DFT results

ordered inverse spinel magnesium indate in P4_122, temperature: 300 by Boltzmann equation in r²SCAN -> average κL at 300 K (BTE, r2SCAN) 14.52 W/mK, lowest principal lattice thermal conductivity at 300 K from the phonon Boltzmann equation with r2SCAN force constants 14.13 W/mK, ratio of κL in the most conductive direction to that in the least conductive at 300 K (Boltzmann transport, r²SCAN) 1.08, average phonon linewidth-to-frequency ratio at 300 K from the Boltzmann transport equation with r2SCAN 1.23 %, relative coherence contribution to the lattice thermal conductivity at 300 K (BTE, r2SCAN) 2.33 %